First-principles data

crystal & space group & method & result \\
\hline
Pd$_{2}$Ag$_{2}$Zn & I4/mmm, tetragonal & GGA-PBEsol & volume of the unit cell (Z = 2) 150.2 Å³; volume per atom 15.02 Å³ \\
Zr2Ru3NiSi2Ge & Amm2 & MS1 & volume of the conventional unit cell (Z = 2) 270.3 Å³ \\